Formula & Symmetry & Functional & Result \\
\hline
RbSn & P-43m & r2SCAN & calculated direct band gap 0.76 eV \\
CNOF$_5$ & No. 1 & rev-vdW-DF2 & calculated direct band gap 3.39 eV \\
SrLaSn$_2$As$_3$ & No. 160 & HSE06 & calculated direct band gap 0.20 eV \\
Y$_2$AsO$_4$(N$_3$) & No. 2 & r2SCAN+rVV10 & calculated direct band gap 4.24 eV \\
K$_3$NaMgCl$_6$ & No. 167 & r2SCAN & calculated direct band gap 5.97 eV \\
CdPtF6 & R-3 & HSE06 & calculated direct band gap 4.45 eV \\
Ba$_2$HfSiO$_6$ & No. 225 & PBE0 & calculated direct band gap 6.51 eV; density ρ 7.76 g/cm³; decomposition energy ΔE$_d$ (compound minus competing phases) 185 meV per atom \\
KTiCl3 & P63/mmc & HSE06 & calculated direct band gap 2.59 eV \\
Ag$_2$AlBS$_4$ & No. 17 & HSE06 & calculated direct band gap 3.33 eV \\
LaY$_3$Be$_2$O$_8$ & No. 4 & HSE06 & calculated direct band gap 5.94 eV \\
LiAlSi2N4 & I-4 & HSE06 & calculated direct band gap 4.95 eV \\
KMgBe3F9 & P63 & r2SCAN0 & calculated direct band gap 11.16 eV; density ρ 2.36 g/cm³; decomposition energy ΔE$_d$ (compound minus competing phases) 12 meV per atom \\